First-principles data

| Crystal | Symmetry | Theory | Remark | Result |
|---|---|---|---|---|
| Al4 Li1 | I4/m, #87 | r2SCAN | - | unit cell volume (Z = 2) 161.0 Å³; volume per atom 16.10 Å³ |
| Ge1 Mg2 O6 Ti1 | R3, #146 | r2SCANh | - | unit cell volume (hexagonal axes) 296.4 Å³; number of formula units Z 3 |
| Cu1 Lu3 O6 | P-1, #2 | N12 | - | volume of the unit cell (Z = 1) 121.5 Å³ |
| Ag1 Cu3 Ti2 | P-6m2, #187 | HSE06 | - | unit cell volume 85.38 Å³; number of atoms in the cell 6 |
| KNaNb2O6 | R3 | r2SCAN | - | unit cell volume (hexagonal axes, 30 atoms) 380.7 Å³; volume per atom 12.69 Å³ |
| Hf2Al3C4 | P63/mmc | r2SCAN | - | unit cell volume 211.1 Å³; number of atoms in the cell 18; volume per atom 11.73 Å³ |
| TlPb2SbTe4 | R3m | rev-vdW-DF2 | - | unit-cell volume (hexagonal axes, 24 atoms) 827.3 Å³; volume per atom 34.47 Å³ |
| La2Au3AlSn4 | P-4m2 | LDA | - | conventional cell volume 232.0 Å³; number of formula units Z 1 |
| Ga1 In1 Mg1 O4 | R3m, #160 | PBEsol | - | conventional cell volume (hexagonal axes) 245.0 Å³; number of formula units Z 3 |
| As1 Ba1 Bi1 Ca1 Zn1 | Cmc21, #36 | HISS | - | cell volume V (Z = 4) 604.2 Å³ |
| As2 Cu2 Ge1 Si1 Zr2 | P-4m2, #115 | SOGGA | - | cell volume 126.3 Å³; number of formula units Z 1 |
| orthorhombic ErCoO3 | - | r2SCAN+U | - | conventional cell volume 200.6 Å³; number of atoms in the cell 20 |
| Co2ZrSi2 | I4/mmm | LDA | - | cell volume 129.0 Å³; number of atoms in the cell 10; volume per atom 12.90 Å³ |
| Cd1 O1 | P63/mmc, #194 | PBE+D3(BJ) | - | unit cell volume 73.52 Å³; number of atoms in the cell 4 |
| L12 YPt3 | Pm-3m, #221 | PET-MAD (a learned potential that was trained on r2SCAN), at its own relaxed structure and not DFT's | - | unit-cell volume 69.24 Å³; number of formula units Z 1 |
| B1 Mn2 Rh6 | Fm-3m, #225 | r2SCAN | - | unit cell volume (Z = 4) 481.5 Å³; volume per atom 13.38 Å³ |
| C10 Hf1 Ta4 Ti3 V2 | Pm, #6 | PBEsol | - | unit cell volume 206.8 Å³; number of formula units Z 1 |
| CoP | Pnma | r2SCAN | - | unit cell volume (8 atoms) 90.40 Å³; volume per atom 11.30 Å³ |
| C6 Ta4 Ti1 V1 | P-3m1, #164 | HSE06 | - | unit-cell volume (Z = 1) 125.7 Å³; volume per atom 10.48 Å³ |
| Mg5 Pb1 Se4 Te2 | P3m1, #156 | PBEsol | - | conventional cell volume 363.4 Å³; number of formula units Z 1; volume per atom 30.28 Å³ |
| Au1 Rb1 Te3 U1 | Cmcm, #63 | PBEsol | - | volume of the conventional unit cell (24 atoms) 777.0 Å³ |
| N1 P1 V3 | I4/mcm, #140 | PBEsol | - | conventional cell volume (Z = 4) 222.3 Å³ |
| La3CdAlS7 | P63 | r2SCAN+rVV10 | - | volume of the unit cell 555.6 Å³; number of formula units Z 2 |
| Bi1 Sc1 Zn1 | P4/nmm, #129 | vdW-DF2 | - | unit cell volume 161.3 Å³; number of formula units Z 2 |
| BaLaS2F | P4/nmm | vdW-DF-cx | - | conventional cell volume 253.0 Å³; number of atoms in the cell 10 |
| Cr2 Mn1 Se4 | P-1, #2 | r2SCAN | doubtful | volume of the conventional unit cell 142.3 Å³; number of formula units Z 1 |
| Sb3GaN2As2 | Cmm2 | HSE06 | - | unit cell volume (Z = 2) 339.7 Å³ |
| As4 Cu2 Sr1 | Fddd, #70 | r2SCAN | - | unit cell volume 1207 Å³; number of atoms in the cell 56 |
| Cs1 I6 In2 Pu1 | P1, #1 | r2SCAN+U | - | unit cell volume 506.2 Å³; number of formula units Z 1; volume per atom 50.62 Å³ |
| HfTi | Cm | PET-MAD-S 1.6 (machine-learned potential) | - | volume of the conventional unit cell (12 atoms) 241.0 Å³; volume per atom 20.08 Å³ |
| Na2CdCl4 | Pbam | r2SCAN+rVV10 | - | cell volume V 320.3 Å³; number of formula units Z 2 |
| Al1 La1 Si1 | P-6m2, #187 | r2SCAN | - | volume of the conventional unit cell (Z = 1) 69.36 Å³; volume per atom 23.12 Å³ |